Calculated properties

crystal & symmetry & method & result \\
\hline
TiHfMn$_{2}$O$_{6}$ & R3 & DFT (LDA) & volume of the unit cell (hexagonal axes) 317.6 Å³; number of atoms in the cell 30 \\
ThHfPd6 & P63/mmc & DFT-PBEsol & volume of the unit cell (Z = 2) 267.8 Å³ \\
Cu8Fe2O5(PO4)4 & C2 & r²SCAN+U & volume of the unit cell (70 atoms) 830.9 Å³ \\
Al$_{2}$CuNi$_{3}$ & P3m1 & DFT-PBEsol & volume of the unit cell (6 atoms) 70.70 Å³ \\
CSi$_{5}$ & P31m & GFN1-xTB (tight binding) & volume of the unit cell (12 atoms) 214.7 Å³ \\
Zn$_{2}$SnCdTe$_{4}$ & C2/m & DFT-HSE06 & volume of the unit cell 424.2 Å³; number of formula units Z 2 \\
TiBiO$_{4}$ & P$\bar{1}$ & DFT-r2SCAN & volume of the unit cell (Z = 4) 292.8 Å³; volume per atom 12.20 Å³ \\
Sb$_{2}$SiS$_{3}$F$_{4}$ & P31m & r²SCAN+rVV10 & volume of the unit cell (10 atoms) 192.9 Å³ \\
SnTi$_{3}$O$_{8}$ & P$\bar{4}$3m & DFT-r2SCAN & volume of the unit cell (12 atoms) 117.1 Å³; volume per atom 9.758 Å³ \\
NiTi9O15 & P-1 & DFT-r2SCAN & volume of the unit cell (50 atoms) 513.0 Å³ \\
Cu$_{3}$Co$_{2}$ & C2/m & EAM (force field) & volume of the unit cell 115.6 Å³; number of atoms in the cell 10 \\
NiAgIr2 & P4/mmm & DFT-PBEsol & volume of the unit cell (Z = 1) 55.17 Å³; volume per atom 13.79 Å³ \\
Zr$_{3}$MgN & Pm$\bar{3}$m & DFT-r2SCAN & volume of the unit cell (Z = 1) 92.26 Å³ \\
Al$_{3}$Zn$_{5}$Y$_{2}$ & P$\bar{4}$m2 & DFT-r2SCAN & volume of the unit cell 182.9 Å³; number of atoms in the cell 10 \\
AlGaSb$_{2}$ & R3m & PET-OMat-S (machine-learned potential) & volume of the unit cell (hexagonal axes, 12 atoms) 361.6 Å³ \\
Ta$_{3}$WZr$_{2}$ & R$\bar{3}$m & DFT-HSE06 & volume of the unit cell (hexagonal axes, Z = 3) 355.4 Å³; volume per atom 19.74 Å³ \\